When Cu2BeSiS4 in I-42m is calculated with hybrid DFT (HSE06), the electron Fermi-surface complexity factor calculated with the HSE06 hybrid functional is 3, the m_e* (HSE06, lightest direction) is 0.41 m₀, the largest principal electron effective mass (HSE06) is 3.34 m₀, the HSE06 minimum direct CB1–CB2 splitting near the CBM is 0.05 eV, the assured Fermi surface complexity factor for electrons from HSE06 is 2.1 and the assured electron DOS mass m_de calculated with the HSE06 hybrid functional is 0.85 m₀.